Calculated properties

crystal  symmetry  theory  result
Mg5ZnS2Te4  No. 156  r²SCAN+SOC  unit cell volume 348.1 Å³; number of formula units Z 1
MgCu7S5Se3  No. 156  DFT (r2SCAN)  unit cell volume 302.4 Å³; number of atoms in the cell 16
AgHgBi2As2  No. 6  DFT (r2SCAN)  unit cell volume (6 atoms) 155.1 Å³
AgCd2TlS4  No. 121  SOGGA  unit cell volume (Z = 2) 392.7 Å³